DFT results

## hexagonal Ti<sub>5</sub>Sn<sub>3</sub> [P6<sub>3</sub>/mcm], (10-12) facet
LDA results
surface energy: 1.69 J/m²

## tetragonal LaNiCuSi<sub>2</sub> [P4/nmm], (112) facet, Ni termination above Si
r2SCAN results
surface energy: 1.36 J/m²

## hexagonal ArXe<sub>35</sub> [P-6m2], (10-11) facet
r2SCAN+rVV10 results
surface energy: 0.07 J/m²

## monoclinic Tl<sub>4</sub>In<sub>2</sub>Se<sub>5</sub> [P2<sub>1</sub>/c], (100) facet
r2SCAN+rVV10 results
surface energy: 0.22 J/m²

## monoclinic PdTe<sub>5</sub> [P2/m], (100) facet, Te termination above Te and PdTe
r2SCAN+rVV10 results
surface energy: 0.44 J/m²

## RbO3 [P21/c], (001) surface, ending in O over O and Rb
r2SCAN results
surface energy: 0.18 J/m²

## rhombohedral ordered MgSe<sub>0.5</sub>S<sub>0.5</sub> [R3m], (01-18) facet
r2SCAN+rVV10 results
surface energy: 0.69 J/m²

## tetragonal Hf<sub>2</sub>Si (dihafnium silicide) [I4/mcm], (111) facet
LDA results
surface energy: 2.58 J/m²